Computed values

We ran G0W0+BSE on Pt2GeO6 (#12) and found that its lowest dipole-allowed exciton energy is 3.661 eV and its n_BSE(589 nm) is 2.430.
When Rb3TaS4 (#217) is calculated with DFT-PBEsol, the electron band mass is 0.90 m0.
We ran hybrid DFT (HSE06) on Gd6NiCl10 (P-1) and found that its calculated min. direct gap is 1.04 eV.
When Ca2GaTaO6 (C2/m) is calculated with DFT (r2SCAN), the K_0 is 186 GPa.
We ran r2SCAN + SOC on alpha-cristobalite GeO2 (P41212) and found that its r2SCAN band gap with spin-orbit coupling is 4.20 eV. As measured, GeO2 (rutile, P42/mnm) has a band gap of 4.68 eV.
We ran r2SCAN+U on MgNiO2 (R-3m) (remark: without LO-TO splitting) and found that its highest optical phonon frequency at Γ is 569 cm^-1.
We ran DFT (r2SCAN) on YIr2Ga5 (#71) and found that its product of resistivity and electron mean free path along the least favourable axis is 19.4 ×10⁻¹⁶ Ω m².
We ran r2SCAN+rVV10 on NbNi2TeSe2 (#11) and found that its perceptual lightness L* is 71, its a* (CIELAB colour) is 1, its CIE 1976 b* coordinate is -3 and its CIELAB chroma is 3.
When CsZnScTe2Se (Cmcm) is calculated with r2SCAN+rVV10, the Cs-site V_zz is 7.29 ×10²¹ V/m², the EFG asymmetry parameter η at the Cs site is 0.01, the Cs NQCC (absolute value) is 0.605 MHz, the maximum cesium nuclear quadrupole resonance (NQR) frequency is 0.130 MHz, the Zn-site V_zz is -1.73 ×10²¹ V/m² and the EFG asymmetry parameter η at the Zn site is 0.27.
We ran DFT-PBEsol on CuSn2 (#58) (constrained to the AuSn2 lattice) and found that its wavenumber of the lowest-lying optical phonon at the Brillouin zone centre (negative if imaginary) is 43.78 cm^-1.
When BeHg4S3Te2 (#160) is calculated with DFT (r2SCAN) (remark: without LO-TO splitting), the highest optical phonon frequency at Γ is 489 cm^-1.
When Li2CrO3 (#70) is calculated with r2SCAN+U, the D_calc is 3.78 g cm⁻³ and the energy above the convex hull of competing phases is 18 meV atom⁻¹.
When ordered Ge0.5Si0.5TiSb (#115) is calculated with DFT (r2SCAN), the D(E) averaged from about 0.2 eV below to about 0.2 eV above E_F is 0.430 states/eV per atom, the direction-averaged Drude plasma frequency is 4.001 eV, the in-plane Drude plasma frequency is 4.601 eV, the Drude ħω_p (c-axis component) is 2.387 eV, the ⟨ρλ⟩ (orientational average) is 16.78 10⁻¹⁶ Ω m² and the product of resistivity and electron mean free path in the ab plane is 12.77 10⁻¹⁶ Ω m².
When the Ba2YMoO6(001) surface (#2) (YMoO4 termination above O and, on the other side, O termination above 2 Ba) is calculated with r2SCAN+U, the γ_avg is 1.01 J/m^2 and the azimuthally averaged mean surface stress (tensile > 0) is 0.6 N/m.
We ran r2SCAN+rVV10 on LaAs2 (P21/c) (at 300 K) and found that its κ_lat (a axis) is 5.0 W m-1 K-1, its lattice thermal conductivity κ_l in the b direction is 3.9 W m-1 K-1 and its lattice part of the thermal conductivity along c is 4.7 W m-1 K-1.
When LaLuTa2N4O2 (#42) is calculated with mBJ, the electron band mass is 0.59 m0.
When Sr3FeTiO7 (#41) (temperature: 300) is calculated with r2SCAN+U (remark: without scattering by spins), the lattice thermal conductivity along the most conductive direction at 300 K (BTE, r2SCAN+U) is 5.21 W m-1 K-1, the average lattice thermal conductivity of the isotopically pure crystal at 300 K (BTE, r2SCAN+U) is 4.51 W m-1 K-1, the κ_L along a at 300 K (BTE, r2SCAN+U) is 5.11 W m-1 K-1, the b-axis lattice thermal conductivity κ_l at T = 300 K from Boltzmann transport theory at the r²SCAN+U level is 5.21 W m-1 K-1 and the r²SCAN+U Boltzmann transport lattice thermal conductivity κ_lat along [001] at 300 K is 3.20 W m-1 K-1.
When valence-band holes in Sr2Mg(BO3)2 (#166) is calculated with HSE06 + SOC, the thermopower S with 1e+18 carriers/cm³ at 300 K is 547 uV/K, the thermopower S with 1e+19 carriers/cm³ at 300 K is 350 uV/K, the thermopower S with 1e+20 carriers/cm³ at 300 K is 166 uV/K and the thermopower S with 1e+21 carriers/cm³ at 300 K is 47 uV/K.
When the point defect Ti_i in TiSnO4 (#109) is calculated with hybrid DFT (HSE06), the transition level (4+/3+) above E_v is 2.85 eV and the transition level (4+/3+) below E_c is 0.58 eV.
When K2BiUO6 (#83) is calculated with DFT (r2SCAN), the effective mass of conduction electrons within the a–b plane is 6.6 m0 and the conduction-band effective mass along c is 1.4 m0.
When Nb3Al3C (#227) is calculated with r2SCAN+DMFT at 600 K with a fixed double counting, the spectral weight on magnetic ions normalised to the total at the poorer edge of the DMFT energy gap, assigned 0 if there is no gap or a broad band sets it is 0.00 %.
We ran HSE06+D3 on Xe (#225) (at 8 gigapascals) and found that its electron band mass is 0.40 m0.
When a film of hexagonal CdSe(10-10) on orthorhombic SiS2(110) is calculated with r2SCAN+rVV10 with HSE06 band edges, the VBM of CdSe relative to SiS2 is 0.87 eV and the CBM of CdSe relative to SiS2 is -1.55 eV.
We ran PBEsol0+SOC on K2LiIrH6 (#164) and found that its wavenumber of the lowest-lying optical phonon at the Brillouin zone centre (negative if imaginary) is 82.18 cm^-1.
When Ca2Ni4InAs3 (#115) is calculated with DFT (r2SCAN), the Re(ε) at 633 nm is -4.5 and the imaginary part of the dielectric function at 633 nm is 12.
When Pd8PTe2 (C2/m) is calculated with DFT (r2SCAN), the total DOS at the Fermi energy calculated with SOC is 0.45 per eV per atom.
When the point defect N_O in La3BO3N2 (#62) (Wyckoff 4c, x = 0.4, y = 0.25, z = 0.42) is calculated with r2SCAN with HSE06 band edges, the acceptor level (0/-) above E_v is 0.76 eV and the acceptor level (0/-) below E_c is 1.39 eV.
We ran r2SCAN with HSE06 band edges on Be on B's site in calcite-type ScBO3 (R-3c) (in the growth that favours it most) (remark: further charges may be stable) and found that its defect formation energy at the valence band maximum (q = +1) is 2.55 eV, its defect formation energy at the valence band maximum (q = 0) is 2.25 eV and its defect formation energy at the valence band maximum (q = -1) is 3.65 eV.
When AgSeO3 (P21/m) is calculated with DFT-PBEsol (remark: without LO-TO splitting), the highest optical phonon frequency at Γ is 760 cm^-1.
We ran DFT (r2SCAN) on Ba2AgP (#166) and found that its K_0 is 23 GPa.
We ran DFT (r2SCAN) on IrAgCu2Al4 (#156) (-1.6% [0001] uniaxial strain) and found that its average volume per atom is 14.8 A^3/atom.
We ran DFT (r2SCAN) on Ca2LaAg (#99) and found that its K_0 is 26 GPa.